DFT results

r2SCAN+SOC gives conduction electrons in Sr3Lu4O9 [R3, #146] a 300 K Seebeck coefficient when doped to 1e+18 carriers per cubic centimeter of -384 μV/K, a 300 K Seebeck coefficient when doped to 1e+19 carriers per cubic centimeter of -196 μV/K and a 300 K Seebeck coefficient when doped to 1e+20 carriers per cubic centimeter of -60 μV/K.

r2SCAN+SOC gives holes in CaAgP3O9 [P-1] (remark: The holes are so heavy that they may hop rather than move in bands, which the calculation assumes) a 300 K Seebeck coefficient when doped to 1e+18 carriers per cubic centimeter of 713 μV/K, a 300 K Seebeck coefficient when doped to 1e+19 carriers per cubic centimeter of 515 μV/K, a 300 K Seebeck coefficient when doped to 1e+20 carriers per cubic centimeter of 317 μV/K and a 300 K Seebeck coefficient when doped to 1e+21 carriers per cubic centimeter of 118 μV/K.

r2SCAN+SOC predicts that p-type carriers in CuIn3Sb2Te2 [P-4m2, #115] (remark: The undoped crystal's own electrons and holes change the coefficient by 10 μV/K or more up to 10¹⁹ per cm³ at 300 K, up to 10¹⁹ at 600 K and up to 10²⁰ at 900 K, and the second set's often at heavier doping and lower temperature too. Those values, of which some even have their sign reversed, hang on the gap, and on giving electrons and holes the same relaxation time. r2SCAN usually makes a gap too narrow) has a 300 K Seebeck coefficient when doped to 1e+19 carriers per cubic centimeter of 207 μV/K, a 300 K Seebeck coefficient when doped to 1e+20 carriers per cubic centimeter of 89 μV/K and a 300 K Seebeck coefficient when doped to 1e+21 carriers per cubic centimeter of 19 μV/K.

HSE06+SOC predicts that conduction electrons in SrIrIn4 [Pmma, #51] has a 300 K Seebeck coefficient when doped to 1e+18 carriers per cubic centimeter of 1 μV/K, a 300 K Seebeck coefficient when doped to 1e+19 carriers per cubic centimeter of 1 μV/K, a 300 K Seebeck coefficient when doped to 1e+20 carriers per cubic centimeter of 1 μV/K and a 300 K Seebeck coefficient when doped to 1e+21 carriers per cubic centimeter of 3 μV/K.

r2SCAN+SOC predicts that conduction electrons in BaTa2O3(PO4)2 [R-3m, #166] has a 300 K Seebeck coefficient when doped to 1e+18 carriers per cubic centimeter of -516 μV/K, a 300 K Seebeck coefficient when doped to 1e+19 carriers per cubic centimeter of -319 μV/K, a 300 K Seebeck coefficient when doped to 1e+20 carriers per cubic centimeter of -134 μV/K and a 300 K Seebeck coefficient when doped to 1e+21 carriers per cubic centimeter of -83 μV/K.

HSE06+SOC gives conduction electrons in SrPdF6 [R-3, #148] (remark: The electrons are so heavy that they may hop rather than move in bands, which the calculation assumes) a 300 K Seebeck coefficient when doped to 1e+18 carriers per cubic centimeter of -769 μV/K, a 300 K Seebeck coefficient when doped to 1e+19 carriers per cubic centimeter of -571 μV/K, a 300 K Seebeck coefficient when doped to 1e+20 carriers per cubic centimeter of -374 μV/K and a 300 K Seebeck coefficient when doped to 1e+21 carriers per cubic centimeter of -184 μV/K.

r2SCAN+SOC gives conduction electrons in Ca5ZnO6 [C2/m, #12] a 300 K Seebeck coefficient when doped to 1e+18 carriers per cubic centimeter of -384 μV/K, a 300 K Seebeck coefficient when doped to 1e+19 carriers per cubic centimeter of -196 μV/K and a 300 K Seebeck coefficient when doped to 1e+20 carriers per cubic centimeter of -60 μV/K.

HSE06+SOC predicts that conduction electrons in Li2AlO(BO3) [P21/c, #14] has a 300 K Seebeck coefficient when doped to 1e+18 carriers per cubic centimeter of -421 μV/K, a 300 K Seebeck coefficient when doped to 1e+19 carriers per cubic centimeter of -229 μV/K and a 300 K Seebeck coefficient when doped to 1e+20 carriers per cubic centimeter of -77 μV/K.

r2SCAN+SOC predicts that conduction electrons in Mg14CdZnO16 [Pmmm, #47] has a 300 K Seebeck coefficient when doped to 1e+18 carriers per cubic centimeter of -362 μV/K, a 300 K Seebeck coefficient when doped to 1e+19 carriers per cubic centimeter of -176 μV/K and a 300 K Seebeck coefficient when doped to 1e+20 carriers per cubic centimeter of -51 μV/K.

HSE06+SOC predicts that p-type carriers in AgZnInTe3 [Cm, #8] has a 300 K Seebeck coefficient when doped to 1e+18 carriers per cubic centimeter of 385 μV/K, a 300 K Seebeck coefficient when doped to 1e+19 carriers per cubic centimeter of 207 μV/K, a 300 K Seebeck coefficient when doped to 1e+20 carriers per cubic centimeter of 95 μV/K and a 300 K Seebeck coefficient when doped to 1e+21 carriers per cubic centimeter of 26 μV/K.

r2SCAN+SOC predicts that electrons in Cd(N2H5)2(SO4)2 [P-1] has a 300 K Seebeck coefficient when doped to 1e+18 carriers per cubic centimeter of -476 μV/K, a 300 K Seebeck coefficient when doped to 1e+19 carriers per cubic centimeter of -281 μV/K, a 300 K Seebeck coefficient when doped to 1e+20 carriers per cubic centimeter of -110 μV/K and a 300 K Seebeck coefficient when doped to 1e+21 carriers per cubic centimeter of -26 μV/K.

r2SCAN+SOC predicts that conduction electrons in jeremejevite (Al6(BO3)5F3) has a 300 K Seebeck coefficient when doped to 1e+18 carriers per cubic centimeter of -428 μV/K, a 300 K Seebeck coefficient when doped to 1e+19 carriers per cubic centimeter of -236 μV/K and a 300 K Seebeck coefficient when doped to 1e+20 carriers per cubic centimeter of -81 μV/K.

r2SCAN+SOC predicts that conduction electrons in defect chalcopyrite cadmium indium telluride [I-4, #82] has a 300 K Seebeck coefficient when doped to 1e+18 carriers per cubic centimeter of -239 μV/K, a 300 K Seebeck coefficient when doped to 1e+19 carriers per cubic centimeter of -88 μV/K and a 300 K Seebeck coefficient when doped to 1e+20 carriers per cubic centimeter of -62 μV/K.

HSE06+SOC gives electrons in Sc2GeSe4 [Fd-3m] a 300 K Seebeck coefficient when doped to 1e+18 carriers per cubic centimeter of -637 μV/K, a 300 K Seebeck coefficient when doped to 1e+19 carriers per cubic centimeter of -439 μV/K, a 300 K Seebeck coefficient when doped to 1e+20 carriers per cubic centimeter of -246 μV/K and a 300 K Seebeck coefficient when doped to 1e+21 carriers per cubic centimeter of -86 μV/K.

r2SCAN+SOC predicts that p-type carriers in Ta2PdS6 [C2/m, #12] (remark: The undoped crystal's own electrons and holes change the coefficient by 10 μV/K or more up to 10²⁰ per cm³ at 300 K, up to 10²⁰ at 600 K and up to 10²⁰ at 900 K, and the second set's often at heavier doping and lower temperature too. Those values, of which some even have their sign reversed, hang on the overlap, and on giving electrons and holes the same relaxation time. r2SCAN can close a real gap. HSE06 gives these bands a gap of 0.32 eV) has a 300 K Seebeck coefficient when doped to 1e+18 carriers per cubic centimeter of -20 μV/K, a 300 K Seebeck coefficient when doped to 1e+19 carriers per cubic centimeter of -12 μV/K, a 300 K Seebeck coefficient when doped to 1e+20 carriers per cubic centimeter of 55 μV/K and a 300 K Seebeck coefficient when doped to 1e+21 carriers per cubic centimeter of 9 μV/K.

HSE06+SOC gives electrons in AgCuZnSnTe4 [I-4] a 300 K Seebeck coefficient when doped to 1e+18 carriers per cubic centimeter of -342 μV/K, a 300 K Seebeck coefficient when doped to 1e+19 carriers per cubic centimeter of -172 μV/K and a 300 K Seebeck coefficient when doped to 1e+20 carriers per cubic centimeter of -59 μV/K.

HSE06+SOC gives electrons in Ca2SnS4 [Pnma] a 300 K Seebeck coefficient when doped to 1e+18 carriers per cubic centimeter of -572 μV/K, a 300 K Seebeck coefficient when doped to 1e+19 carriers per cubic centimeter of -376 μV/K, a 300 K Seebeck coefficient when doped to 1e+20 carriers per cubic centimeter of -189 μV/K and a 300 K Seebeck coefficient when doped to 1e+21 carriers per cubic centimeter of -41 μV/K.

HSE06+SOC gives p-type carriers in zinc silicate-III a 300 K Seebeck coefficient when doped to 1e+18 carriers per cubic centimeter of 606 μV/K, a 300 K Seebeck coefficient when doped to 1e+19 carriers per cubic centimeter of 409 μV/K, a 300 K Seebeck coefficient when doped to 1e+20 carriers per cubic centimeter of 227 μV/K and a 300 K Seebeck coefficient when doped to 1e+21 carriers per cubic centimeter of 112 μV/K.

r2SCAN+SOC predicts that p-type carriers in SrAg2SiSe2S2 [C2, #5] (remark: The undoped crystal's own electrons and holes change the coefficient by 10 μV/K or more up to 10¹⁸ per cm³ at 900 K, and the second set's often at heavier doping and lower temperature too. Those values hang on the gap, and on giving electrons and holes the same relaxation time. r2SCAN usually makes a gap too narrow. HSE06 gives these bands a gap of 1.35 eV) has a 300 K Seebeck coefficient when doped to 1e+18 carriers per cubic centimeter of 382 μV/K, a 300 K Seebeck coefficient when doped to 1e+19 carriers per cubic centimeter of 194 μV/K and a 300 K Seebeck coefficient when doped to 1e+20 carriers per cubic centimeter of 60 μV/K.

r2SCAN+SOC gives conduction electrons in AgSnAsTe3 [P21/m, #11] (remark: The undoped crystal's own electrons and holes change the coefficient by 10 μV/K or more up to 10¹⁹ per cm³ at 600 K and up to 10²⁰ at 900 K, and the second set's often at heavier doping and lower temperature too. Those values hang on the gap, and on giving electrons and holes the same relaxation time. r2SCAN usually makes a gap too narrow. HSE06 gives these bands a gap of 0.54 eV) a 300 K Seebeck coefficient when doped to 1e+18 carriers per cubic centimeter of -521 μV/K, a 300 K Seebeck coefficient when doped to 1e+19 carriers per cubic centimeter of -326 μV/K, a 300 K Seebeck coefficient when doped to 1e+20 carriers per cubic centimeter of -144 μV/K and a 300 K Seebeck coefficient when doped to 1e+21 carriers per cubic centimeter of -38 μV/K.

HSE06+SOC predicts that p-type carriers in La2GeI2 [R-3m, #166] has a 300 K Seebeck coefficient when doped to 1e+18 carriers per cubic centimeter of 535 μV/K, a 300 K Seebeck coefficient when doped to 1e+19 carriers per cubic centimeter of 342 μV/K, a 300 K Seebeck coefficient when doped to 1e+20 carriers per cubic centimeter of 188 μV/K and a 300 K Seebeck coefficient when doped to 1e+21 carriers per cubic centimeter of 135 μV/K.

r2SCAN+SOC gives conduction electrons in CaSn2O4 [Imma, #74] a 300 K Seebeck coefficient when doped to 1e+18 carriers per cubic centimeter of -441 μV/K, a 300 K Seebeck coefficient when doped to 1e+19 carriers per cubic centimeter of -251 μV/K, a 300 K Seebeck coefficient when doped to 1e+20 carriers per cubic centimeter of -126 μV/K and a 300 K Seebeck coefficient when doped to 1e+21 carriers per cubic centimeter of -49 μV/K.

HSE06+SOC gives p-type carriers in CaCuAsO4 [Imma, #74] a 300 K Seebeck coefficient when doped to 1e+18 carriers per cubic centimeter of 567 μV/K, a 300 K Seebeck coefficient when doped to 1e+19 carriers per cubic centimeter of 370 μV/K, a 300 K Seebeck coefficient when doped to 1e+20 carriers per cubic centimeter of 182 μV/K and a 300 K Seebeck coefficient when doped to 1e+21 carriers per cubic centimeter of 67 μV/K.

HSE06+SOC predicts that conduction electrons in geikielite (magnesium titanate) [R-3, #148] has a 300 K Seebeck coefficient when doped to 1e+18 carriers per cubic centimeter of -818 μV/K, a 300 K Seebeck coefficient when doped to 1e+19 carriers per cubic centimeter of -620 μV/K, a 300 K Seebeck coefficient when doped to 1e+20 carriers per cubic centimeter of -422 μV/K and a 300 K Seebeck coefficient when doped to 1e+21 carriers per cubic centimeter of -224 μV/K.

HSE06+SOC gives p-type carriers in potassium cadmium trichloride (KCdCl3) [Pnma, #62] a 300 K Seebeck coefficient when doped to 1e+18 carriers per cubic centimeter of 728 μV/K, a 300 K Seebeck coefficient when doped to 1e+19 carriers per cubic centimeter of 530 μV/K, a 300 K Seebeck coefficient when doped to 1e+20 carriers per cubic centimeter of 334 μV/K and a 300 K Seebeck coefficient when doped to 1e+21 carriers per cubic centimeter of 147 μV/K.

r2SCAN+SOC predicts that conduction electrons in calcium nitride fluoride (Ca2NF) [Fd-3m, #227] has a 300 K Seebeck coefficient when doped to 1e+18 carriers per cubic centimeter of -402 μV/K, a 300 K Seebeck coefficient when doped to 1e+19 carriers per cubic centimeter of -212 μV/K and a 300 K Seebeck coefficient when doped to 1e+20 carriers per cubic centimeter of -69 μV/K.

HSE06+SOC gives p-type carriers in La4N2Se3 [C2/c, #15] a 300 K Seebeck coefficient when doped to 1e+18 carriers per cubic centimeter of 658 μV/K, a 300 K Seebeck coefficient when doped to 1e+19 carriers per cubic centimeter of 460 μV/K, a 300 K Seebeck coefficient when doped to 1e+20 carriers per cubic centimeter of 266 μV/K and a 300 K Seebeck coefficient when doped to 1e+21 carriers per cubic centimeter of 87 μV/K.

r2SCAN+SOC predicts that conduction electrons in thallium hexachlorostannate (Tl2SnCl6) [Fm-3m, #225] has a 300 K Seebeck coefficient when doped to 1e+18 carriers per cubic centimeter of -389 μV/K, a 300 K Seebeck coefficient when doped to 1e+19 carriers per cubic centimeter of -200 μV/K and a 300 K Seebeck coefficient when doped to 1e+20 carriers per cubic centimeter of -63 μV/K.

HSE06+SOC gives p-type carriers in Bi4SiSe7 [P-3m1, #164] a 300 K Seebeck coefficient when doped to 1e+18 carriers per cubic centimeter of 475 μV/K, a 300 K Seebeck coefficient when doped to 1e+19 carriers per cubic centimeter of 310 μV/K and a 300 K Seebeck coefficient when doped to 1e+20 carriers per cubic centimeter of 177 μV/K.

HSE06 predicts that conduction electrons in trigonal holmium trihydride has a 300 K Seebeck coefficient when doped to 1e+18 carriers per cubic centimeter of -343 μV/K, a 300 K Seebeck coefficient when doped to 1e+19 carriers per cubic centimeter of -189 μV/K and a 300 K Seebeck coefficient when doped to 1e+20 carriers per cubic centimeter of -56 μV/K.

HSE06+SOC gives p-type carriers in Sc2SnTe4 [C2/m, #12] a 300 K Seebeck coefficient when doped to 1e+18 carriers per cubic centimeter of 374 μV/K, a 300 K Seebeck coefficient when doped to 1e+19 carriers per cubic centimeter of 193 μV/K and a 300 K Seebeck coefficient when doped to 1e+20 carriers per cubic centimeter of 65 μV/K.

HSE06+SOC gives conduction electrons in BaAgF5 [P-1, #2] (remark: The electrons are so heavy that they may hop rather than move in bands, which the calculation assumes) a 300 K Seebeck coefficient when doped to 1e+18 carriers per cubic centimeter of -784 μV/K, a 300 K Seebeck coefficient when doped to 1e+19 carriers per cubic centimeter of -586 μV/K, a 300 K Seebeck coefficient when doped to 1e+20 carriers per cubic centimeter of -387 μV/K and a 300 K Seebeck coefficient when doped to 1e+21 carriers per cubic centimeter of -187 μV/K.